DFT results

Within PET-OMat-S (machine-learned potential), monoclinic ReWMoO9 (space group P2/m) is found to have a unit-cell volume (Z = 1) of 183.7 Å³. trigonal InGa2As2P (space group P3m1) was studied in PET-OMat-S (machine-learned potential), where its unit cell volume equals 148.2 Å³ and its number of formula units Z equals 1. Within HSE06, cubic PtNi3Al4 (space group Im-3m) is found to have a unit cell volume of 200.8 Å³ and a number of atoms in the cell of 16. Within PBE, tetragonal Ge5C (space group I-4m2) is found to have a volume of the conventional unit cell (12 atoms) of 236.0 Å³. rhombohedral Ge2InSbS5 (space group R3m) was studied in r2SCAN+rVV10, where its cell volume (hexagonal axes) equals 608.0 Å³ and its number of formula units Z equals 3. Within HSEsol, 1T-chromium ditelluride is found to have a conventional cell volume (3 atoms) of 75.36 Å³. HgNO2 (space group P21/c) was studied in r2SCAN+D4, where its conventional cell volume (16 atoms) equals 266.2 Å³. orthorhombic LaTeBr (space group Pnma) was studied in MACE-MPA-0 (machine-learned potential), where its volume of the unit cell (12 atoms) equals 367.5 Å³ and its volume per atom equals 30.63 Å³. cubic TiOS (space group P2_13) was studied in PBEsol, where its unit-cell volume (Z = 4) equals 155.2 Å³. NaSbO2 (space group C2/c) was studied in r2SCAN, where its unit cell volume (16 atoms) equals 247.4 Å³. Within MS2, monoclinic chromium difluoride (space group P2_1/c) is found to have a volume of the unit cell of 79.38 Å³ and a number of atoms in the cell of 6. Within r2SCAN, tetragonal La2BeAl2O7 (space group P-42_1m) is found to have a unit cell volume of 307.0 Å³ and a number of atoms in the cell of 24. triclinic Zn2Sn2AsP2Sb (space group P1) was studied in r2SCAN, where its conventional cell volume equals 202.2 Å³ and its number of formula units Z equals 1. Within PBEsol, rhombohedral Pd2AgCuIn (space group R3m) is found to have a conventional cell volume (hexagonal axes, 15 atoms) of 235.7 Å³ and a volume per atom of 15.71 Å³. Within r2SCAN+rVV10, BeP2 (space group I-42d) is found to have a cell volume V of 412.6 Å³ and a number of formula units Z of 8. Within PBE+D3(BJ), hexagonal TaWSe4 (space group P-6m2) is found to have a unit cell volume of 123.6 Å³, a number of atoms in the cell of 6 and a volume per atom of 20.60 Å³. LiNi3Sn2 (space group Pnnm) was studied in r2SCAN, where its unit cell volume equals 169.8 Å³ and its number of atoms in the cell equals 12. cubic cobalt monoxide (space group Fm-3m) was studied in r2SCAN+U, where its conventional cell volume equals 154.9 Å³, its number of formula units Z equals 8 and its volume per atom equals 9.680 Å³. orthorhombic NaLaTi2S6 (space group Amm2) was studied in PBEsol (remark: doubtful: the cell isn't fully relaxed), where its unit cell volume (20 atoms) equals 420.6 Å³. α-quartz silicon dioxide was studied in BKS (force field), where its cell volume V equals 114.5 Å³, its number of formula units Z equals 3 and its volume per atom equals 12.72 Å³. Within r2SCAN, orthorhombic Al6Mo8ReN18 (space group Amm2) is found to have a unit cell volume (Z = 4) of 1275 Å³. Within PBE, ferroelectric LiTaO3 (space group R3c) is found to have a unit cell volume (hexagonal axes, Z = 6) of 324.9 Å³. Within PBEsol, monoclinic Ca2Rh2SiGeN2 (space group P2_1/m) is found to have a volume of the conventional unit cell (16 atoms) of 253.2 Å³. Within LDA, cubic Rb3Sr (space group Pm-3m) is found to have a cell volume V of 272.2 Å³ and a number of atoms in the cell of 4. tetragonal Sc2RhPd (space group P4/mmm) was studied in LDA, where its volume of the conventional unit cell equals 65.27 Å³ and its number of formula units Z equals 1. KBaGa (space group P-3m1) was studied in r2SCAN, where its volume of the unit cell (Z = 2) equals 301.1 Å³ and its volume per atom equals 50.18 Å³. Within PET-MAD-S 1.6 (machine-learned potential), tetragonal V4ReCu3As4 (space group I4mm) is found to have a unit-cell volume of 344.0 Å³ and a number of atoms in the cell of 24. hexagonal NbCr2GaC2 (space group P6_3/mmc) was studied in r2SCAN, where its unit cell volume equals 141.6 Å³ and its number of formula units Z equals 2. Within PET-OMAD-S (machine-learned potential), rhombohedral Ba2SrAl3Si3H3 (space group R3) is found to have a unit-cell volume (hexagonal axes, Z = 3) of 709.9 Å³ and a volume per atom of 19.72 Å³. Within r2SCAN+rVV10, 4H-tin(IV) sulfide is found to have a unit cell volume of 138.6 Å³, a number of formula units Z of 2 and a volume per atom of 23.10 Å³. tetragonal Ni2BeH (space group I-4m2) was studied in PBE, where its cell volume V equals 63.76 Å³ and its number of atoms in the cell equals 8. Within vdW-DF-C09, parascandolaite (potassium magnesium trifluoride) is found to have a cell volume (5 atoms) of 64.64 Å³.